Computed values

Al$_{2}$GeTe (space group I-42d, tetragonal)
functional: r²SCAN
mass per unit volume: 3.95 g/cc
decomposition energy ΔE$_{d}$ (compound minus competing phases): -5 meV per atom
E$_{coh}$: 3.60 eV/atom

K$_{12}$SiTe$_{3}$F$_{10}$ (space group Cmmm, orthorhombic)
functional: HSE
total magnetic moment per atom: 0.0 Bohr magnetons per atom

La$_{6}$In$_{2}$Sb (space group P-62m, hexagonal)
functional: r²SCAN
shortest La–In bond length: 3.29 Å
shortest La–Sb bond length: 3.30 Å

film of Ru(0001) on Sb$_{2}$Se$_{3}$(100)
functional: r²SCAN+rVV10 with HSE06 band edges
remark: this method failed a lab check: a barrier's change between two metals on one substrate
Schottky barrier to the conduction band: 0.91 eV
Schottky barrier to the valence band: 0.44 eV